Simulation summary

Sn2TiHfO8 (#44) by DFT (PBEsol) → unit cell volume 283.8 Å³, number of formula units Z 2
tetragonal perovskite lead titanate by DFT (PBEsol) → cell volume 62.93 Å³, number of atoms in the cell 5
ordered Hg0.4Zn0.6Te (#5) by r²SCAN+rVV10 → cell volume V 610.2 Å³, number of atoms in the cell 20
CdZnAsCl (#187) by SCAN → volume of the conventional unit cell (4 atoms) 98.05 Å³
Ni3PtGe4 (#6) by PET-OMat-S (machine-learned potential) → unit cell volume 116.1 Å³, number of atoms in the cell 8
ordered In0.5Al0.5Se (#2) by PET-MAD-S 1.6 (machine-learned potential) → cell volume (8 atoms) 224.0 Å³
SnTiS4 (#74) by r2SCAN meta-GGA → conventional cell volume (Z = 4) 526.7 Å³
CuNa4Cl5 (#11) by r²SCANh → volume of the conventional unit cell 447.0 Å³, number of atoms in the cell 20
Hf2ZrTiO8 (Cmmm) by DFT (PBEsol) → volume of the conventional unit cell 286.1 Å³, number of formula units Z 2
rock-salt ZnO (Fm-3m) by optB88-vdW → volume of the unit cell 79.57 Å³, number of formula units Z 4
ordered MgSn0.5Si0.5O3 (#146) by r2SCAN meta-GGA → cell volume (hexagonal axes) 298.4 Å³, number of atoms in the cell 30
In5Rh6Ta (#65) by r2SCAN meta-GGA → unit cell volume (Z = 2) 393.4 Å³